First-principles data

r2SCAN+U predicts that Ba2NiUO6 in Fm-3m has a unit cell volume of 582.4 Å³ and a number of formula units Z of 4.